r²SCAN run on NiTi6N3 (P21/m) finished: volume-normalized absorption cross section of a small nanosphere in water (400–700 nm) = 15 μm²/μm³, volume-normalized absorption cross section of a small nanosphere in water (700–1350 nm) = 5.3 μm²/μm³